[Boltzmann equation in r²SCAN] AgCuZn2Au2Si2Te8 (P-4), temperature: 300: r2SCAN BTE lattice thermal conductivity at room temperature, averaged over x, y and z = 0.58 W/m·K, r2SCAN BTE mode-averaged phonon linewidth normalized by frequency at room temperature = 6.30 %, fraction of the phonon thermal conductivity carried by interband tunneling at room temperature (r2SCAN BTE) = 22.80 %
[Boltzmann equation in r²SCAN] ZnBPO (R3m), temperature: 300, grain: 2: r2SCAN BTE lattice thermal conductivity at room temperature, averaged over x, y and z = 28.74 W/m·K, r2SCAN BTE phonon thermal conductivity κ_ph in the direction of poorest heat conduction at room temperature = 26.69 W/m·K, max/min LTC anisotropy at room temperature (DFT-r2SCAN + BTE) = 1.12, r2SCAN BTE mode-averaged phonon linewidth normalized by frequency at room temperature = 1.06 %, fraction of the phonon thermal conductivity carried by interband tunneling at room temperature (r2SCAN BTE) = 0.57 %, orientationally averaged lattice thermal conductivity κ_lat for 2 nm grains at room temperature from the Boltzmann transport equation with r2SCAN = 2.12 W/m·K
[Boltzmann equation in r²SCAN] Ag2ZnSiTe4 (I-42m), temperature: 300: r2SCAN BTE lattice thermal conductivity at room temperature, averaged over x, y and z = 1.38 W/m·K, r2SCAN BTE phonon thermal conductivity κ_ph in the direction of poorest heat conduction at room temperature = 1.07 W/m·K, max/min LTC anisotropy at room temperature (DFT-r2SCAN + BTE) = 1.43, r2SCAN BTE mode-averaged phonon linewidth normalized by frequency at room temperature = 3.87 %, fraction of the phonon thermal conductivity carried by interband tunneling at room temperature (r2SCAN BTE) = 7.58 %
[Boltzmann equation in r²SCAN] tetragonal SiS2, temperature: 300: r2SCAN BTE lattice thermal conductivity at room temperature, averaged over x, y and z = 14.50 W/m·K, lattice thermal conductivity along the least conductive direction at room temperature (r2SCAN) = 13.5 W/m·K, max/min LTC anisotropy at room temperature (DFT-r2SCAN + BTE) = 1.23, r2SCAN BTE mode-averaged phonon linewidth normalized by frequency at room temperature = 0.54 %, fraction of the phonon thermal conductivity carried by interband tunneling at room temperature (r2SCAN BTE) = 0.86 %
[Boltzmann equation in r²SCAN+rVV10] ZnBe2Se3 (Imm2), temperature: 300, grain: 20: r2SCAN BTE lattice thermal conductivity at room temperature, averaged over x, y and z = 24.79 W/m·K, r2SCAN BTE phonon thermal conductivity κ_ph in the direction of poorest heat conduction at room temperature = 21.04 W/m·K, max/min LTC anisotropy at room temperature (DFT-r2SCAN + BTE) = 1.43, r2SCAN BTE mode-averaged phonon linewidth normalized by frequency at room temperature = 0.49 %, fraction of the phonon thermal conductivity carried by interband tunneling at room temperature (r2SCAN BTE) = 0.51 %, direction-averaged lattice thermal conductivity κ_L for 20 nm grains at room temperature from dispersion-corrected r2SCAN = 4.8 W/m·K
[Boltzmann equation in r²SCAN+rVV10] K2HgZn2SnTe6 (C2/c), temperature: 300: r2SCAN BTE lattice thermal conductivity at room temperature, averaged over x, y and z = 0.28 W/m·K, r2SCAN BTE phonon thermal conductivity κ_ph in the direction of poorest heat conduction at room temperature = 0.21 W/m·K, max/min LTC anisotropy at room temperature (DFT-r2SCAN + BTE) = 1.60, r2SCAN+vdW average phonon linewidth-to-frequency ratio at room temperature = 6.5 %, off-diagonal share of the phonon thermal conductivity at room temperature (r2SCAN including dispersion interactions) = 52 %
[Boltzmann equation in r²SCAN] MgBe3Te4 (I-42m), temperature: 300: r2SCAN BTE lattice thermal conductivity at room temperature, averaged over x, y and z = 19.07 W/m·K, lattice thermal conductivity along the least conductive direction at room temperature (r2SCAN) = 18.0 W/m·K, max/min LTC anisotropy at room temperature (DFT-r2SCAN + BTE) = 1.09, r2SCAN BTE mode-averaged phonon linewidth normalized by frequency at room temperature = 0.61 %, fraction of the phonon thermal conductivity carried by interband tunneling at room temperature (r2SCAN BTE) = 0.42 %
[Boltzmann equation in r²SCAN] La3Ga2Al3O12 (I41/acd), temperature: 300: r2SCAN BTE lattice thermal conductivity at room temperature, averaged over x, y and z = 7.45 W/m·K, lattice thermal conductivity along the least conductive direction at room temperature (r2SCAN) = 7.30 W/m·K, max/min LTC anisotropy at room temperature (DFT-r2SCAN + BTE) = 1.07, r2SCAN BTE mode-averaged phonon linewidth normalized by frequency at room temperature = 1.53 %, fraction of the phonon thermal conductivity carried by interband tunneling at room temperature (r2SCAN BTE) = 9.52 %